First-principles data

r2SCAN+rVV10 predicts that TlHBr2 (space group I4/mcm) has a cell volume V (Z = 4) of 429.0 Å³.
MACE-MPA-0 (machine-learned potential) predicts that RhCu (space group P3m1, No. 156) has a unit cell volume (Z = 2) of 53.18 Å³.
r2SCAN+U predicts that BiCoO(PO4) (space group P21/c, No. 14) has a unit cell volume (Z = 4) of 410.9 Å³ and a volume per atom of 12.84 Å³.
r2SCAN+U+rVV10 gives Co2ClF3 (space group C2/m, No. 12) a unit cell volume of 357.6 Å³ and a number of atoms in the cell of 24.